compound, symmetry, functional, remark, mean electron mass [m_e]
H2 I3 Ti1, "P6_3/mmc, hexagonal", r2SCAN+U+rVV10, -, 5.00
ordered Mg0.2Cd0.4Hg0.4S, "R3m, rhombohedral", r²SCAN, -, 0.11
Cl1 F6 K1, "R-3, rhombohedral", r²SCAN, -, 6.20
Cd1 O6 Sr1 Ta1 Y1, "F-43m, cubic", SCAN+rVV10, -, 0.82
Au1 Bi1 In4 Se8, "R3m, rhombohedral", r2SCAN+rVV10, -, 0.24
BaPbHgO2Br2, Cm, r2SCAN+rVV10, -, 0.84
PbTiAs2O8, P-3, PBEsol, doubtful, 2.28
Ga2 Ge1 Mg1 N4, "I-42m, tetragonal", "HSE06 with spin-orbit coupling where it matters, over all directions", -, 0.23